First-principles data

Q: What does r²SCAN with HSE06 band edges give for the Si vacancy (V$_{\mathrm{Si}}$) in YSiSe$_{3}$ (space group P2$_{1}$/c, No. 14) (remark: further charges may be stable)?
A: The (+/0) charge transition level above the VBM is 0.36 eV, the (+/0) charge transition level below the CBM is 2.36 eV, the (0/2−) charge transition level above the VBM is 1.09 eV, the (0/2−) charge transition level below the CBM is 1.63 eV, the (2−/3−) charge transition level above the VBM is 2.35 eV and the (2−/3−) charge transition level below the CBM is 0.37 eV.

Task: estimate the hybrid DFT (HSE06) result for antisite Al on the B sublattice (Al$_{\mathrm{B}}$) in CaAlO(BO$_{3}$) (space group Ccc2, No. 37).
Answer: (2+/+) charge transition level above the VBM 0.57 eV, (2+/+) charge transition level below the CBM 6.02 eV, (+/0) charge transition level above the VBM 0.62 eV, (+/0) charge transition level below the CBM 5.96 eV, (0/−) charge transition level above the VBM 6.37 eV and (0/−) charge transition level below the CBM 0.21 eV

Q: What does hybrid DFT (HSE06) give for a H interstitial defect (H$_{\mathrm{i}}$) in BaTb$_{2}$S$_{4}$ (space group Pnma, No. 62) (remark: 4f levels left out)?
A: The (+/−) charge transition level above the VBM is 1.95 eV and the (+/−) charge transition level below the CBM is 0.63 eV.

Q: What does hybrid DFT (HSE06) give for a Pt interstitial defect (Pt$_{\mathrm{i}}$) in Al$_{2}$O$_{3}$ glass (mean of the individual site values) (remark: this method failed its lab check; a learned potential made the glass)?
A: The (3+/2+) charge transition level above the VBM is 0.22 eV, the (3+/2+) charge transition level below the CBM is 5.25 eV, the (2+/+) charge transition level above the VBM is 2.26 eV, the (2+/+) charge transition level below the CBM is 3.20 eV, the (+/0) charge transition level above the VBM is 2.20 eV and the (+/0) charge transition level below the CBM is 3.26 eV.